Task: estimate the r2SCAN result for Mn4PtRh3 (space group #166).
Answer: ΔE for release of Mn(s) 0.85 eV per Mn atom